vdW-DF-cx predicts that ordered CoPdSi₀.₅Ge₀.₅ (Pm, monoclinic) (using the Co₂Ni₂SiGe cell parameters) has a calculated band gap of 0.00 eV. r2SCAN meta-GGA gives NaMgTlPb (F4̄3m, cubic) a formation energy of -0.18 eV/atom. DFT (PBE) predicts that SrZnB₂O₅ (C222₁, orthorhombic) has a formation energy of -2.41 eV/atom. r2SCAN meta-GGA predicts that SrGe₄N₆ (Cm, monoclinic) has a calculated least direct gap of 3.02 eV.